First-principles data

crystal & symmetry & theory & result \\
\hline
MgZn2O3 & Immm & r2SCAN & unit cell volume 115.3 Å³; number of formula units Z 2 \\
monoclinic NaNO$_3$ & P2$_1$/m & r2SCAN+rVV10 & cell volume (Z = 2) 116.3 Å³ \\
hexagonal Mg$_6$RhIn$_2$ & P$\bar{6}$2m & vdW-DF-cx & volume of the unit cell 189.0 Å³; number of formula units Z 1 \\
rhombohedral BaLa$_2$Ni & R3m & HSE06 & cell volume V (hexagonal axes, Z = 3) 469.8 Å³; volume per atom 39.15 Å³ \\
HfAlSi & P3212 & PET-OMat-S (machine-learned potential) & cell volume (Z = 3) 157.2 Å³ \\
CsPF6 & Fm-3m & r2SCAN+rVV10 & volume of the unit cell 770.2 Å³; number of atoms in the cell 32; volume per atom 24.07 Å³ \\
trigonal BaSr$_2$O$_3$ & P$\bar{3}$m1 & PBE0 & unit-cell volume (6 atoms) 110.5 Å³ \\
monoclinic Ti$_2$HfMoC$_4$ & C2/m & r2SCAN & volume of the unit cell (Z = 2) 171.7 Å³ \\
LiK2RbGe2Si2 & Pnma & r2SCAN & unit-cell volume 952.3 Å³; number of formula units Z 4; volume per atom 29.76 Å³ \\
trigonal HfTi$_2$S$_6$ & P$\bar{3}$1m & r2SCAN+D3(BJ) & unit-cell volume 180.9 Å³; number of atoms in the cell 9 \\
monoclinic Cd$_2$ZnHgSSe$_3$ & Pm & MACE-MPA-0 (machine-learned potential) & cell volume V 221.1 Å³; number of formula units Z 1 \\
CSi3 & P-4m2 & PBE & conventional cell volume (4 atoms) 60.39 Å³ \\